PET-OMat-S (machine-learned potential) predicts that RuAl2 [Cmcm, no. 63] has a bulk modulus of 161 GPa.

HSE06 predicts that the (100) surface plane of BaI4 [P-1, no. 2] (17.2 Å film) has a computed band gap of 2.4 eV.

r2SCAN gives CuPO3F [P-1] a formation energy of -2.0 eV/atom.

r2SCAN+U shifted to the HSE06 gap gives Ag3CrF6 [R-3c, no. 167] a refractive index at 589 nm (across c) of 1.70 and a refractive index at 589 nm (along c) of 1.68.

r2SCAN predicts that EuZn2Sn2 [P21/m, no. 11] has a computed band gap with spin-orbit coupling of 0.00 eV.

r2SCAN predicts that ScGe2 [I41/amd] has an electrons per atom (filled shells, Sc 3d) of 2.0, a band centre from the Fermi level (filled shells, Sc 3d) of -1.93 eV, an electrons per atom (filled shells, Ge 4s) of 1.4, a band centre from the Fermi level (filled shells, Ge 4s) of -8.31 eV, an electrons per atom (filled shells, Ge 4p) of 2.8 and a band centre from the Fermi level (filled shells, Ge 4p) of -3.03 eV.

r2SCAN predicts that La2CoRhSi4 [Amm2, no. 38] has an electrons per atom (filled shells, La 5d) of 2.3, a band centre from the Fermi level (filled shells, La 5d) of -2.67 eV, an electrons per atom (filled shells, La 4f) of 0.2, a band centre from the Fermi level (filled shells, La 4f) of -2.01 eV, an electrons per atom (filled shells, Co 3d) of 7.9 and a band centre from the Fermi level (filled shells, Co 3d) of -1.98 eV.

r2SCAN+rVV10 predicts that ScPSe2S2 [P-1] has a shear modulus of 15.3 GPa, a Young's modulus of 38.1 GPa, a Poisson ratio of 0.24, a density of 3.54 g/cm³, a hydrostatic bulk modulus of 21.6 GPa and a universal anisotropy index of 2.7.

r2SCAN gives Ca_Ga-Li_Ga in wurtzite gallium(III) nitride [P63mc, no. 186] (remark: the host may rearrange around Ca_Ga–Li_Ga(0)) a binding energy (positive if they attract) (Ca_Ga(0) + Li_Ga(0) → Ca_Ga–Li_Ga(0)) of 0.98 eV.

r2SCAN+U+rVV10 predicts that C14H20MnN2O14 [P-1, no. 2] has a magnetisation of 0.12 T.

HSE06 predicts that Sr3Hf2TiO9 [P-3m1, no. 164] has an electronic permittivity of 4.21, a refractive index of 2.05, a birefringence of 0.003, a reflectance below the gap of 0.119 and an electronic polarisability of 24.5 Å³ per formula unit.

r2SCAN predicts that NaSn2I3Br2 [Cmcm, no. 63] has a volume of 41 Å³/atom.

r2SCAN+U gives EuCoTeO6 [P-31c, no. 163] an energy above hull of 0.0 meV/atom, a density of 6.53 g/cm³ and a formation energy with spin-orbit coupling of -1.874 eV/atom.

r2SCAN predicts that AgAu5Zn4 [P4/mmm, no. 123] has an elastic constant (C11) of 143 GPa, an elastic constant (C12) of 126 GPa, an elastic constant (C13) of 131 GPa, an elastic constant (C33) of 136 GPa, an elastic constant (C44) of 52.3 GPa and an elastic constant (C66) of 44.7 GPa.

r2SCAN+rVV10 shifted to the HSE06 gap predicts that BaSr2CaCl8 [Pmmm, no. 47] has an onset of direct absorption at 1 per μm of 7.12 eV, a computed onset above band gap of 0.53 eV, an onset of direct absorption at 10 per μm of 7.46 eV, a direct absorption at 589 nm of 0.00 per μm and an efficiency of an ideal solar cell 0.5 μm thick by direct absorption of 0.0 %.

r2SCAN predicts that TbRu2CP [Cmcm] has a resistivity rise at 300 K of 0.40 % per K, a resistivity at 77 K of 3.6 μΩ cm, a resistivity of 8nm wire along best of three axes at 300 K of 33 μΩ cm, a current weighted mean free path at 300 K of 7.7 nm, a Drude lifetime at 300 K of 15 fs and an electronic thermal conductivity by Wiedemann Franz at 300 K of 24 W/(m K).